Simulation summary

crystal; symmetry; functional; result
Nb6NiPt; Pm-3; r²SCAN+rVV10; "volume of the unit cell 133.5 Å³; number of formula units Z 1"
tetragonal NbRuSi; P4/nmm; DFT-PBEsol; volume of the unit cell (6 atoms) 89.74 Å³
rhombohedral SrLa3Pd8; R3m; DFT-r2SCAN; volume of the unit cell (hexagonal axes, 36 atoms) 721.1 Å³
rhombohedral AuCuCl6; R-3; rev-vdW-DF2; volume of the unit cell (hexagonal axes, Z = 3) 525.8 Å³
ZrW2O8; C2; r²SCAN+rVV10; volume of the unit cell (22 atoms) 279.4 Å³
Tb2Fe2CSi2; C2/m; DFT-r2SCAN; volume of the unit cell (Z = 2) 214.1 Å³
orthorhombic Ru5Ag3; Amm2; DFT-HSE06; "volume of the unit cell 243.7 Å³; number of formula units Z 2"
Sc2GeSe; Fmmm; SevenNet-l3i5 (machine-learned potential); "volume of the unit cell 1346 Å³; number of formula units Z 16; volume per atom 21.03 Å³"
SrS2; I4/mcm; r²SCAN+rVV10; "volume of the unit cell (12 atoms) 283.9 Å³; volume per atom 23.66 Å³"
trigonal Hf2ZrSe6; P-31m; DFT-r2SCAN; "volume of the unit cell 240.0 Å³; number of formula units Z 1"
orthorhombic RbLi2Sb; Amm2; DFT-HSE06; "volume of the unit cell 248.5 Å³; number of formula units Z 2; volume per atom 31.06 Å³"
Ba3Ag2In9; Immm; DFT-r2SCAN; "volume of the unit cell 792.1 Å³; number of atoms in the cell 28"
orthorhombic La3YAs4; Cmmm; vdW-DF2; "volume of the unit cell 490.2 Å³; number of formula units Z 2"
rhombohedral Y2CSe; R-3m; vdW-DF3-opt1; "volume of the unit cell (hexagonal axes) 235.6 Å³; number of formula units Z 3; volume per atom 19.63 Å³"
rock-salt CaSe; Fm-3m; PET-MAD (a learned potential that was trained on r²SCAN), at its own relaxed structure and not DFT's; "volume of the unit cell 209.9 Å³; number of atoms in the cell 8; volume per atom 26.24 Å³"
tetragonal BaZnAsF; P4/nmm; DFT-PBEsol; "volume of the unit cell 165.5 Å³; number of formula units Z 2"
monoclinic MgBeAl2Si2N6; P21; DFT-r2SCAN; "volume of the unit cell 235.7 Å³; number of formula units Z 2"
rhombohedral HgZn3S3Se; R3m; BEEF-vdW; "volume of the unit cell (hexagonal axes) 553.3 Å³; number of formula units Z 3"
tetragonal KIr2Sb2; I4/mmm; DFT-r2SCAN; "volume of the unit cell 253.6 Å³; number of atoms in the cell 10"
Sc2TcAu; Fm-3m; DFT-r2SCAN; "volume of the unit cell (Z = 4) 283.4 Å³; volume per atom 17.71 Å³"
rhombohedral NaNCO; R3m; DFT-PBEsol; "volume of the unit cell (hexagonal axes) 171.3 Å³; number of formula units Z 3"
cubic ZrPt3B; Pm-3m; DFT (LDA); "volume of the unit cell 74.77 Å³; number of formula units Z 1"
hexagonal Zr3Rh2Au3; P-62m; DFT-r2SCAN; "volume of the unit cell 147.4 Å³; number of atoms in the cell 8"
monoclinic CaGa2Se2Te2; C2; PET-OMAD-S (machine-learned potential); "volume of the unit cell 401.6 Å³; number of formula units Z 2; volume per atom 28.68 Å³"
tetragonal Ca2Co3As4; P4mm; DFT-r2SCAN; volume of the unit cell (Z = 1) 155.8 Å³
orthorhombic Na2Mo3O10; Fmm2; DFT-r2SCAN; "volume of the unit cell (60 atoms) 739.2 Å³; volume per atom 12.32 Å³"
orthorhombic BaSrAg4Ge2Si2; Amm2; DFT-r2SCAN; "volume of the unit cell 432.2 Å³; number of formula units Z 2"
Li3Cd; Fm-3m; PET-MAD-S 1.6 (machine-learned potential); "volume of the unit cell 285.5 Å³; number of atoms in the cell 16"
tetragonal HfGaS; P4/nmm; PET-OMAD-S (machine-learned potential); "volume of the unit cell 101.3 Å³; number of formula units Z 2"
γ-zirconium monohydride; -; DFT-PBE; "volume of the unit cell (4 atoms) 52.44 Å³; volume per atom 13.11 Å³"
orthorhombic LaMgSb2; Pbcm; optB86b-vdW; "volume of the unit cell 462.4 Å³; number of formula units Z 4; volume per atom 28.90 Å³"
monoclinic TiTaTe4; P2/m; r²SCAN+rVV10; "volume of the unit cell 168.2 Å³; number of atoms in the cell 6; volume per atom 28.03 Å³"